DFT results

Sc2O2S (P63/mmc), Cl on O's site, in the growth that favours it most | r²SCAN with HSE06 band edges (remark: further charges may be stable) | formation energy ΔEf with the Fermi level at the center of the bandgap: 2.02 eV
MgGa2Br2Cl6 (P-3) | r²SCAN+rVV10 | average volume per atom: 32 Å^3/atom
ScZrNi2Al4 (Amm2) | DFT (r2SCAN) | Zr quadrupolar coupling magnitude: 29.5 MHz | max. NQR freq. (Zr): 8.28 MHz
Bi2FeGaO6 (P1) | r²SCAN+U shifted to the HSE06 gap | real part of the refractive index at 589 nm with the electric field 43° off the b axis: 2.28 | real part of the refractive index at 589 nm with the electric field 48° off the b axis: 2.40 | n (λ = 589 nm, E at 44° to c): 2.40